First-principles data

HfO<sub>2</sub> (Pca2<sub>1</sub>), Zr<sub>Hf</sub>-Zr<sub>Hf</sub> complex / DFT (r2SCAN) / complex binding energy (energy released on pairing) for Zr<sub>Hf</sub>[0] + Zr<sub>Hf</sub>[0] -> (Zr<sub>Hf</sub>–Zr<sub>Hf</sub>)[0] 0.00 eV / complex binding energy (energy released on pairing) for Zr<sub>Hf</sub>[-] + Zr<sub>Hf</sub>[0] -> (Zr<sub>Hf</sub>–Zr<sub>Hf</sub>)[-] 0.15 eV